Computed values

At the r²SCAN level, Sr4LaAg5 (P4/mmm) shows an interband imaginary permittivity ε″ at 3 eV of 6.5 and an interband imaginary permittivity ε″ at 5 eV of 4.0.
According to r²SCAN, HfTi2GaC (P4/mmm) has an interband imaginary permittivity ε″ at 0.5 eV of 29, an interband imaginary permittivity ε″ at 0.75 eV of 19, an interband imaginary permittivity ε″ at 1 eV of 18, an interband imaginary permittivity ε″ at 1.25 eV of 16, an interband imaginary permittivity ε″ at 1.5 eV of 14 and an interband imaginary permittivity ε″ at 2 eV of 15.